* La5Au (space group P4/mmm): AM05 unit cell volume 188.7 Å³, number of formula units Z 1
* Sn3Ge12Si (space group R3m): PET-MAD-S 1.6 (machine-learned potential) unit cell volume (hexagonal axes) 1205 Å³, number of formula units Z 3
* Ti4C (space group Pm-3m): WC unit cell volume (Z = 1) 73.60 Å³
* BiNbSi2 (space group P63mc): r²SCAN+D3(BJ) unit cell volume (8 atoms) 210.8 Å³
* Ca2OS (space group P-4m2): LDA unit cell volume (Z = 1) 67.26 Å³
* FeSi-type RuSi: r²SCAN unit cell volume (Z = 4) 104.4 Å³, volume per atom 13.05 Å³
* TaAu (space group P4/nmm): r²SCAN unit cell volume 70.06 Å³, number of formula units Z 2, volume per atom 17.52 Å³
* YScGa2O6 (space group P-3m1): GGA-PBEsol unit cell volume (10 atoms) 116.3 Å³
* HgMg3S3Se (space group P3m1): WC unit cell volume 197.0 Å³, number of formula units Z 1
* skutterudite Co2Sn3Se3: r²SCAN unit cell volume (hexagonal axes, Z = 12) 1994 Å³, volume per atom 20.77 Å³
* In3AlN2As2 (space group Cm): SevenNet-l3i5 (machine-learned potential) unit cell volume 320.6 Å³, number of atoms in the cell 16
* Si2CGe (space group Pmm2): GGA-PBEsol unit cell volume 61.96 Å³, number of atoms in the cell 4, volume per atom 15.49 Å³